Simulation summary

Crystal  Method  Minimum atom–atom distance between film and substrate [Å]  Interfacial dipole [eV]
NbSe2 (0001)/GeF2 (101) interface  r²SCAN+rVV10  3.17  0.0347